scandium orthovanadate (010) (space group Cmcm), half a plane of Sc termination above 2 O, from the bulk band edges
functional: HSE
CBM depth below vacuum: 5.05 eV

GeAs (space group I4mm)
functional: r²SCAN
absolute value of the nuclear quadrupole coupling constant of arsenic: 36.3 MHz
highest NQR transition frequency for As: 18.2 MHz

NbPdCu (space group P-6m2)
functional: r²SCAN
enthalpy of formation: -0.18 eV per atom

MgAu<sub>2</sub>Al (space group P6<sub>3</sub>/mmc)
functional: r²SCAN
hyperbolic bandwidth: 0.00 eV
interband ε<sub>2</sub> averaged over 800–2500 nm: 16

CaNpTiO<sub>6</sub> (space group P-31c)
functional: r²SCAN+U
Np-site μ<sub>spin</sub> magnitude (incl. SOC): 0.96 μB
net spin magnetisation including spin-orbit coupling: 0.94 μB per formula unit

Ca<sub>3</sub>Ni<sub>2</sub>Ge<sub>4</sub> (space group C2/m)
functional: r²SCAN
color coordinate L*: 73
a* coordinate in CIELAB color space: 2
CIE 1976 b* coordinate: 7
chroma C*: 8

C10H12CdO8 (space group C2/c)
functional: r²SCAN+rVV10
EFG V<sub>zz</sub> (Cd): 8.14 ×10²¹ V/m²
EFG asymmetry parameter η at the Cd site: 0.06

Na<sub>2</sub>BeB<sub>2</sub>O<sub>5</sub> (space group C2/c), Na vacancy
functional: r²SCAN with HSE06 band edges
remark: further charges may be stable
emission linewidth at 300 K for electron capture by the 0 charge state: 0.97 eV

CaFe2O4-type CaCo<sub>2</sub>O<sub>4</sub>, temperature: 300
functional: HSE
phonon thermal conductivity in the direction of highest conductivity at 300 K from HSE06 Boltzmann transport calculations: 52.04 W/m-K
average isotopically pure lattice thermal conductivity at 300 K (BTE, HSE06): 30.30 W/m-K
4-phonon scattering normalised by total scattering for heat-transporting modes at 300 K (phonon Boltzmann equation, HSE06 hybrid DFT): 2.4 %
phonon mean-free-path at a normalised accumulated thermal conductivity of 0.5 at 300 K (Peierls–Boltzmann equation, HSE06): 59.0 nm
phonon thermal conductivity along a at 300 K from the BTE with HSE06 force constants: 18.30 W/m-K
lattice thermal conductivity along the b axis at 300 K from the Boltzmann transport equation with HSE06: 52.04 W/m-K

SrYAgTe<sub>2</sub>S (space group Cmcm), conduction electrons
functional: HSE06 + spin-orbit coupling
Seebeck coefficient (1e+18 cm⁻³ doping, 300 K): -411 uV/K
Seebeck coefficient (1e+19 cm⁻³ doping, 300 K): -220 uV/K
Seebeck coefficient (1e+20 cm⁻³ doping, 300 K): -75 uV/K
Seebeck coefficient (1e+21 cm⁻³ doping, 300 K): -25 uV/K

NaOsTeO<sub>6</sub> (space group P312)
functional: r²SCAN
electron effective mass: 1.70 m_0

Pt<sub>5</sub>AlGe (space group P4/mmm), using the Pt<sub>5</sub>InGe cell parameters
functional: GGA-PBEsol
electronic DOS in a window of about ±0.2 eV centered on the Fermi energy: 0.490 states/eV per atom
isotropic shear modulus μ (Hill approximation): 69.38 GPa
Young's modulus E in the Hill approximation: 183.8 GPa
C<sub>11</sub>: 245.1 GPa
C<sub>12</sub>: 156.7 GPa
C<sub>13</sub>: 132.1 GPa

CaPb<sub>2</sub>SnS<sub>4</sub> (space group P2/m)
functional: r²SCAN+rVV10
shortest Ca–S bond length: 2.86 Å
shortest Sn–S bond length: 2.89 Å
shortest Pb–S bond length: 2.96 Å

ZnGeAsP (space group Cc), C-on-As substitution
functional: HSE
(1−/0) level relative to the valence band maximum: 0.03 eV
(1−/0) level's depth below the conduction band minimum: 1.58 eV

Bi<sub>2</sub>O<sub>2</sub>(SO<sub>4</sub>) (space group C2/c), C-on-O substitution, Wyckoff site 8f, x = 0.09, y = 0.36, z = 0.78
functional: HSE
remark: further charges may be stable
(2−/4+) level relative to the valence band maximum: 2.32 eV
(2−/4+) level's depth below the conduction band minimum: 1.71 eV

pyrochlore Lu<sub>2</sub>Ru<sub>2</sub>O<sub>7</sub>, Mo-on-Ru substitution, 1 of 8 replaced
functional: GGA-PBEsol
electronic DOS in a window of about ±0.4 eV centered on the Fermi energy: 0.518 states/eV per atom
spin polarization P close to the Fermi level: -45.29 %
cell spin magnetic moment: 11.3 μB
maximum site-projected spin moment: 1.103 μB

K<sub>2</sub>BaHgF<sub>6</sub> (space group P2<sub>1</sub>/c)
functional: r²SCAN
EFG V<sub>zz</sub> (K): 1.85 ×10²¹ V/m²
EFG asymmetry parameter η at the K site: 0.94
absolute value of the nuclear quadrupole coupling constant of potassium: 2.69 MHz
highest NQR transition frequency for K: 1.53 MHz
EFG V<sub>zz</sub> (Ba): 5.18 ×10²¹ V/m²
EFG asymmetry parameter η at the Ba site: 0.18

LiAgPuCl<sub>6</sub> (space group P-31c)
functional: r²SCAN+rVV10
in-plane (ab) electron effective mass: 22 m_0

Zr3SOSe3Te (space group Cm)
functional: rev-vdW-DF2
remark: doubtful: the cell and its end members may not have kept one structure
mixing energy relative to Zr<sub>3</sub>S<sub>2</sub>Se<sub>3</sub>Te and Zr<sub>3</sub>O<sub>2</sub>Se<sub>3</sub>Te in the Cm structure: -1.749 meV per atom

Y<sub>6</sub>Ni<sub>2</sub>Ir (space group Immm)
functional: r²SCAN
real part ε<sub>1</sub> of the complex permittivity for 633 nm light: 0.45
dielectric loss factor ε″ at 633 nm wavelength: 22

Rb<sub>2</sub>AgVS<sub>4</sub> (space group Fddd), holes in the valence band
functional: HSE06 + spin-orbit coupling
maximum S²σ/τ at 300 K: 12 ×10¹⁰ W/(m K² s)
maximum S²σ/τ at 600 K: 28 ×10¹⁰ W/(m K² s)
maximum S²σ/τ at 900 K: 41 ×10¹⁰ W/(m K² s)

C14H10N4 (space group P21/c)
functional: r²SCAN+rVV10
per-atom electron population of the occupied C(2p) states: 2.7
occupied C 2p band center relative to the valence band maximum: -4.42 eV
per-atom electron population of the occupied H(1s) states: 0.6
occupied H 1s band center relative to the valence band maximum: -4.91 eV
per-atom electron population of the occupied N(2p) states: 3.5
occupied N 2p band center relative to the valence band maximum: -2.42 eV

ordered Sn<sub>0.25</sub>Ge<sub>0.75</sub> (space group P-4m2)
functional: r²SCAN
rigidity modulus: 42 GPa
E: 103 GPa

CsDyS<sub>4</sub> (space group P4/nbm), Cs vacancy
functional: HSE
remark: 4f levels left out
(1−/0) level relative to the valence band maximum: 0.08 eV
(1−/0) level's depth below the conduction band minimum: 1.91 eV